{"formula": "tetragonal Sn4PbTe5", "sg": "#79", "xc": "HSE06", "unit-cell volume [Å³]": 652.8, "number of formula units Z": 2}
{"formula": "hexagonal TiMoN2", "sg": "#187", "xc": "PET-MAD-S 1.6 (machine-learned potential)", "unit-cell volume [Å³]": 79.19, "number of formula units Z": 2, "volume per atom [Å³]": 9.899}
{"formula": "Rb2SrCr2O8", "sg": "R-3m", "xc": "r²SCAN", "unit-cell volume (hexagonal axes, 39 atoms) [Å³]": 621.7}
{"formula": "M'-YTaO4", "xc": "r²SCAN", "unit-cell volume [Å³]": 147.2, "number of formula units Z": 2}
{"formula": "orthorhombic RuIrNi2Al4", "sg": "#25", "xc": "PET-OMat-S (machine-learned potential)", "unit-cell volume [Å³]": 103.1, "number of atoms in the cell": 8}
{"formula": "monoclinic Ir3PtGaGe3", "sg": "#6", "xc": "r²SCAN", "unit-cell volume (Z = 1) [Å³]": 127.0}
{"formula": "monoclinic Sc2Hf4GeSe12", "sg": "#12", "xc": "r²SCAN", "unit-cell volume [Å³]": 983.8, "number of atoms in the cell": 38}
{"formula": "orthorhombic La4Pd3Cu", "sg": "#25", "xc": "LDA", "unit-cell volume (8 atoms) [Å³]": 189.4, "volume per atom [Å³]": 23.67}
{"formula": "RbRh2As2", "sg": "I4/mmm", "xc": "r²SCAN", "unit-cell volume (Z = 2) [Å³]": 226.2, "volume per atom [Å³]": 22.62}
{"formula": "orthorhombic MgZnPb6S6Se2", "sg": "#44", "xc": "GGA-PBEsol", "unit-cell volume [Å³]": 775.9, "number of atoms in the cell": 32}
{"formula": "orthorhombic Zr2CoNi", "sg": "#38", "xc": "r²SCAN", "unit-cell volume [Å³]": 130.0, "number of formula units Z": 2}
{"formula": "tetragonal ScMgCo4B4", "sg": "#123", "xc": "r²SCAN", "unit-cell volume (10 atoms) [Å³]": 98.70, "volume per atom [Å³]": 9.870}